First-principles data

In2GaAlSb4 [R3m, No. 160] was studied in vdW-DF3-opt2, where its cell volume V (hexagonal axes) equals 775.0 Å³, its number of formula units Z equals 3 and its volume per atom equals 32.29 Å³.

Mo3Ag [Pm-3m, No. 221] was studied in PBE, where its cell volume V equals 63.57 Å³ and its number of formula units Z equals 1.

Within PET-OMAD-S (machine-learned potential), BePbP2 [R3m] is found to have a cell volume V (hexagonal axes) of 247.5 Å³ and a number of formula units Z of 3.

Within SevenNet-0 (machine-learned potential), SrSO3 [P21/m] is found to have a cell volume V (10 atoms) of 145.6 Å³.

Within PBE, Al3Ga2As3Sb2 [R3m] is found to have a cell volume V (hexagonal axes) of 783.8 Å³ and a number of atoms in the cell of 30.

Ni2NBr [P3m1, No. 156] was studied in PET-OMat-S (machine-learned potential), where its cell volume V equals 57.73 Å³ and its number of formula units Z equals 1.

Within HSE06, In3GaP4 [I-42m, No. 121] is found to have a cell volume V of 387.7 Å³ and a number of formula units Z of 2.

Ba2Pd3PtAs4 [P-4m2, No. 115] was studied in r2SCAN, where its cell volume V equals 211.8 Å³ and its number of formula units Z equals 1.